DFT results

- Al2YBP4 in Imm2, #44: PBEsol volume of the conventional unit cell (16 atoms) 314.5 Å³
- FeMn3 in Pm-3m, #221: MEAM (force field) volume of the conventional unit cell 49.12 Å³, number of atoms in the cell 4
- CrYbTeO6 in P-421m, #113: r2SCAN+U volume of the conventional unit cell 211.5 Å³, number of atoms in the cell 18
- CoAs2O6 in P-31m, #162: r2SCANh unit cell volume 88.02 Å³, number of atoms in the cell 9, volume per atom 9.780 Å³
- ZrTiNi4Si4 in Cmmm: PBEsol volume of the conventional unit cell 261.0 Å³, number of formula units Z 2, volume per atom 13.05 Å³
- In3Sc4N7 in C2/m, #12: SevenNet-l3i5 (machine-learned potential) unit cell volume 342.1 Å³, number of formula units Z 2
- WSrAs3 in C2/m, #12: PET-OMAD-S (machine-learned potential) unit cell volume 526.4 Å³, number of formula units Z 4, volume per atom 26.32 Å³
- GaTi4N2 in Cmcm, #63: r²SCAN conventional cell volume 345.8 Å³, number of formula units Z 4